Simulation summary

According to DFT (r2SCAN), CaRhPdGa2 in No. 119 has an absorptive part of the interband relative permittivity at 3 eV of 7.8 and an absorptive part of the interband relative permittivity at 5 eV of 4.8. According to r2SCAN+rVV10, the ordered Hg0.5Zn0.5Te (010) surface in No. 26 (terminated by HgTe over Zn) has a surface relaxation Δz of the outer Te atoms (relative to the slab center, outward positive) of 0.24 Å and a surface relaxation Δz of the outer Hg atoms (relative to the slab center, outward positive) of -0.64 Å. According to PET-OMAD-S (machine-learned potential), Cs3RbLi2P2 in No. 6 (+1.5% [100] uniaxial strain) has a mean atomic volume of 33.1 Å³/atom. At the r2SCAN+rVV10 level, Sr4PS2 in No. 63 shows a rigidity modulus of 26.8 GPa, a tensile modulus of 66.6 GPa, a Poisson ratio of 0.24, a ρ of 3.51 g/cc, a bulk modulus −V(∂P/∂V) of 42.9 GPa and a universal anisotropy of 0.34. According to r2SCAN+rVV10, Zn3TeSe2O4 in No. 4 has a computed smallest direct gap of 0.40 eV. At the DFT (r2SCAN) level, Ca3BN3 in P4/mmm (at 600 K) shows a wavenumber below which modes carry 50% of the heat in a polycrystal with 100 nm grains of 131 cm⁻¹ and a wavenumber below which modes carry 90% of the heat in a polycrystal with 100 nm grains of 284 cm⁻¹. At the DFT (r2SCAN) level, NiPdSi2 in No. 11 (absolute temperature 600 K) (remark: metallic, and in good metals electrons carry most of the heat; by r2SCAN, their part is 47 W/(m K) at 300 K; the lattice part leaves out scattering by electrons, so may be too high) shows a κph ∥ a of 3.0 W/mK, a κL along b of 2.7 W/mK and a lattice thermal conductivity κl in the c direction of 3.1 W/mK. According to DFT (r2SCAN), RhGa2 in No. 63 has an absorptive part of the interband relative permittivity at 0.5 eV of 31, an absorptive part of the interband relative permittivity at 0.75 eV of 23, an absorptive part of the interband relative permittivity at 1 eV of 23, an absorptive part of the interband relative permittivity at 1.25 eV of 21, an absorptive part of the interband relative permittivity at 1.5 eV of 18 and an absorptive part of the interband relative permittivity at 2 eV of 14. According to DFT (r2SCAN), Y3ZnAl2 in No. 164 has a formation enthalpy of -0.43 eV per atom. At the DFT (PBEsol) level, SrCF in C2/m shows a computed E_gap of 3.42 eV. At the DFT (r2SCAN) level, Ti5B4C3 in R-3m shows a minimum over directions of the r2SCAN phonon-limited resistivity ρ at 300 K of 10.05 micro-ohm cm. At the r2SCAN+rVV10 level, Ba3TiS5 in No. 140 shows an electron effective mass mn* (density of states) of 2.3 m0, an effective density of states at the conduction band edge at 300 K of 8.9e+19 per cm³, an energy difference between the first and second conduction bands of 0.24 eV, a hole effective mass mp* of 0.74 m0, a valence-band density-of-states effective mass of 0.88 m0 and an effective DOS Nv (T = 300 K) of 2.1e+19 per cm³. At the r2SCAN+rVV10 shifted to the HSE06 gap level, HgP2 in No. 194 shows an E_onset (direct absorption, α = 10/μm) of 1.03 eV and an α at 589 nm (direct transitions only) of 42 per μm. According to r2SCAN+rVV10, a MoC(10-10)/CaCN2(01-12) stack has a minimum distance across the interface d_min of 1.48 Å and an interfacial dipole energy of 2.30 eV. According to r2SCAN+rVV10, LaGaI4 in No. 12 has a convex hull distance ΔE_hull of 93 meV per atom, a cohesive energy of 3.39 eV per atom, a ρ of 4.64 g/cc and a formation enthalpy with spin-orbit coupling of -1.198 eV per atom. At the r2SCAN+rVV10 level, melt-quenched amorphous Se87Si13 (remark: a learned potential made the glass) shows a mass density of 3.901 g/cc, a tensile modulus of 11.890 GPa, an average atomic coordination of 2.260, a bond length averaged over all bonds of 2.326 Å and a formation energy per atom of -0.106 eV per atom.